Calculated properties

Cu0.65Ag0.35GaTe2 (I-42d), random mixed crystal
functional: r2SCAN+rVV10
avg. NN spacing (Cu–Te): 2.57 Å
avg. NN spacing (Ag–Te): 2.74 Å

Y0.75Zr0.25B2 (P6/mmm), random alloy
functional: DFT-r2SCAN
avg. NN spacing (Y–B): 2.68 Å
avg. NN spacing (Zr–B): 2.63 Å

AgCuCdSiS₄ (Pmn2₁), substitutionally disordered alloy
functional: DFT-r2SCAN
avg. NN spacing (Ag–S): 2.53 Å
avg. NN spacing (Cu–S): 2.32 Å

GaN₁₋ₓAsₓ (x = 0.071) (P6₃mc), substitutionally disordered alloy
functional: DFT-r2SCAN
avg. NN spacing (Ga–N): 1.97 Å
avg. NN spacing (Ga–As): 2.27 Å

(YₓSc₁₋ₓ)₂O₃ (x = 0.896) (Ia3̄), substitutionally disordered alloy
functional: DFT-r2SCAN
avg. NN spacing (Y–O): 2.28 Å
avg. NN spacing (Sc–O): 2.18 Å

ZrFeSi₁₋ₓPₓ (x = 0.75) (Pnma), substitutionally disordered alloy
functional: DFT-r2SCAN
avg. NN spacing (Zr–Si): 2.71 Å
avg. NN spacing (Zr–P): 2.69 Å
avg. NN spacing (Fe–Si): 2.44 Å
avg. NN spacing (Fe–P): 2.42 Å

HfₓZr₁₋ₓSiO₄ (x = 0.75) (I4₁/amd), substitutionally disordered alloy
functional: DFT-r2SCAN
avg. NN spacing (Hf–O): 2.19 Å
avg. NN spacing (Zr–O): 2.20 Å

Si0.5Ge0.5 (Fd-3m), random alloy
functional: DFT-r2SCAN
⟨dNN(Si–Si)⟩: 2.37 Å
avg. NN spacing (Si–Ge): 2.40 Å
⟨dNN(Ge–Ge)⟩: 2.44 Å